| compound | symmetry | theory | remark | result |
|---|---|---|---|---|
| orthorhombic Ca2GaBiSb | Pmmn | hybrid DFT (HSE06) | - | calculated band gap 0.0 eV |
| rhombohedral Sr3GaRhO6 | R-3c | DFT (r2SCAN) | - | ω_max 640 cm⁻¹; maximum longitudinal phonon frequency at the Gamma point 640 cm⁻¹; first moment of the normalized phonon density of states 299 cm⁻¹; T_D derived from the average phonon frequency 573 K; max. phononic bandgap width 0 cm⁻¹; ZPE 55.6 meV per atom |
| SrIrPdGa2 | P4/nmm | DFT (r2SCAN) | - | ΔH_f -0.7 eV per atom |
| monoclinic CsCrV2O7 | P2/c | r2SCAN+U | the magnetic order is undecided | total magnetic moment per atom 0.3 μB/atom |